Simulation summary

r²SCAN run on Ti3Ge (Pm-3m) finished: unit cell volume = 63.84 Å³, number of formula units Z = 1
GGA-PBEsol run on Nb5Mn (Cmmm) finished: unit cell volume (Z = 2) = 195.6 Å³, volume per atom = 16.30 Å³